First-principles data

Within r2SCAN+rVV10, Zn2MgS3 (space group #36) is found to have a highest principal lattice thermal conductivity (LTC) at room temperature from an r2SCAN phonon BTE calculation of 17.01 W/m-K.
HgCd3S2Te2 (space group #160) was studied in LDA, where its mean atomic volume equals 28.9 Å³ per atom.